{"compound": "a-Ge0.6Al0.4O1.31N0.33/Si heterojunction", "method": "DFT (r2SCAN)", "remark": "a learned potential made the glass; this method failed its lab check", "dielectric layer mass density [g/cm^3]": 3.591, "ε_inf (insulator)": 2.921}
{"compound": "a-GaLaO3/4H-SiC heterojunction", "method": "DFT (r2SCAN)", "remark": "a learned potential made the glass", "dielectric layer mass density [g/cm^3]": 5.607, "ε_inf (insulator)": 3.736}
{"compound": "amorphous Zn0.8Si0.2O1.2 on GaN", "method": "DFT (r2SCAN)", "remark": "a learned potential made the glass", "dielectric layer mass density [g/cm^3]": 4.522, "ε_inf (insulator)": 3.340}
{"compound": "a-Ga0.7Tb0.3O1.5/4H-SiC heterojunction", "method": "DFT (r2SCAN)", "remark": "a learned potential made the glass", "dielectric layer mass density [g/cm^3]": 5.882, "ε_inf (insulator)": 3.443}